DFT results

Sr₃CuPtO₆ in C2/c, monoclinic by HSE06 hybrid DFT -> high-frequency relative permittivity 4.19, refraction index 2.05, Δn 0.205, below-gap reflectance 0.118, electronic polarisability 18.7 Å³ per formula unit